Computed values

crystal & space group & theory & result \\
\hline
Sr2Pd2In & C2/c, monoclinic & r2SCAN meta-GGA & mean Bader basin volume V_Bader of Sr 20.4 Å³; mean Bader basin volume V_Bader of Pd 28.7 Å³; mean Bader basin volume V_Bader of In 30.2 Å³ \\
Ba12Pt5Au & C2/m, monoclinic & r2SCAN+rVV10 & mean Bader basin volume V_Bader of Ba 45.6 Å³; mean Bader basin volume V_Bader of Pt 43.7 Å³; mean Bader basin volume V_Bader of Au 46.4 Å³ \\
FrCa2Ta3O10 & P4/mmm, tetragonal & r2SCAN meta-GGA & mean Bader basin volume V_Bader of Fr 37.3 Å³; mean Bader basin volume V_Bader of Ca 12.4 Å³; mean Bader basin volume V_Bader of Ta 9.2 Å³; mean Bader basin volume V_Bader of O 14.7 Å³ \\
LaMgGe2 & I41/amd & r2SCAN meta-GGA & mean Bader basin volume V_Bader of La 24.1 Å³; mean Bader basin volume V_Bader of Mg 9.3 Å³; mean Bader basin volume V_Bader of Ge 29.1 Å³ \\
Co3Pd3Pt2 & Cmmm & r2SCAN meta-GGA & mean Bader basin volume V_Bader of Co 10.5 Å³; mean Bader basin volume V_Bader of Pd 14.7 Å³; mean Bader basin volume V_Bader of Pt 17.4 Å³ \\
C9H18S2Te & P2_1, monoclinic & r2SCAN+rVV10 & mean Bader basin volume V_Bader of C 8.9 Å³; mean Bader basin volume V_Bader of H 6.4 Å³; mean Bader basin volume V_Bader of Te 37.6 Å³; mean Bader basin volume V_Bader of S 25.7 Å³ \\
MoIr2Pt & Ama2, orthorhombic & r2SCAN meta-GGA & mean Bader basin volume V_Bader of Mo 11.8 Å³; mean Bader basin volume V_Bader of Ir 15.6 Å³; mean Bader basin volume V_Bader of Pt 15.7 Å³ \\
ScZrAl2 & Pmma, orthorhombic & r2SCAN meta-GGA & mean Bader basin volume V_Bader of Sc 12.9 Å³; mean Bader basin volume V_Bader of Zr 17.7 Å³; mean Bader basin volume V_Bader of Al 23.4 Å³ \\